{"formula": "CdCr2S4 thiospinel", "case": "transition: Curie", "xc": "r²SCAN fit to orders", "mean-field Curie temperature from energy mapping [K]": 242, "spin-wave bandwidth from exchange constants fitted to magnetic orderings [meV]": 65, "spin stiffness D (fit to magnetic orderings) [meV Å²]": 45}